DFT results

Crystal, Symmetry, Functional, Result
Ru₇Pt, #42, LDA, unit cell volume 424.7 Å³; number of atoms in the cell 32; volume per atom 13.27 Å³
K₂Zn₂As₂Br, #139, r2SCAN, volume of the conventional unit cell 356.0 Å³; number of formula units Z 2
perovskite CaNiH₃, -, r2SCAN, cell volume V (5 atoms) 42.82 Å³
BaGa₅, #191, PBEsol, volume of the unit cell 131.7 Å³; number of formula units Z 1
Sn₂P₂Se₆, #14, rVV10, unit-cell volume 533.2 Å³; number of formula units Z 2
Pd₃Co₃Ni, #107, EAM (force field), conventional cell volume (Z = 2) 179.7 Å³; volume per atom 12.84 Å³
B2 TiRu, #221, MS2, volume of the unit cell (2 atoms) 28.70 Å³; volume per atom 14.35 Å³
Y₂Ir₅GeB₂, #127, r2SCAN, unit-cell volume 287.6 Å³; number of formula units Z 2
MgRuO₄, #13, r2SCAN, unit cell volume (Z = 2) 128.6 Å³; volume per atom 10.72 Å³
LuCoSi2, Immm, PBE, volume of the unit cell 499.8 Å³; number of atoms in the cell 32; volume per atom 15.62 Å³
HfZrSiGeO₈, #119, PBEsol, cell volume V 271.2 Å³; number of atoms in the cell 24
Ni₃Ag₃Sn₂, #115, LDA, cell volume 117.9 Å³; number of atoms in the cell 8
YZrP₂, #166, LDA, "cell volume V (hexagonal axes, 12 atoms) 231.0 Å³"
AuAl₅Te₈, #111, r2SCAN+rVV10, volume of the conventional unit cell 430.1 Å³; number of atoms in the cell 14
BaFeZnF₆, #149, r2SCAN, cell volume 142.1 Å³; number of formula units Z 1
Ti₃NbS₈, #166, r2SCAN+rVV10, "volume of the unit cell (hexagonal axes, 36 atoms) 714.2 Å³"
Zn₃MoO₅, #1, r2SCAN, volume of the unit cell 723.9 Å³; number of atoms in the cell 63
ScMg2Pt, F-43m, r2SCAN, unit-cell volume (Z = 4) 290.7 Å³
Nb2Pt, P4/nmm, r2SCAN, unit cell volume 103.4 Å³; number of atoms in the cell 6
ScSnF₅, #71, r2SCAN, unit-cell volume (14 atoms) 242.8 Å³
LuTaO₄, #13, CHGNet 0.3.0 (machine-learned potential), conventional cell volume 151.6 Å³; number of atoms in the cell 12
NbSiC₂, #156, rev-vdW-DF2, cell volume 99.25 Å³; number of atoms in the cell 8
In₃P₂As, #156, PET-OMAD-S (machine-learned potential), unit-cell volume (6 atoms) 158.0 Å³
Fe₂Pt₃Pd₃, #99, MACE-MPA-0 (machine-learned potential), cell volume (8 atoms) 119.2 Å³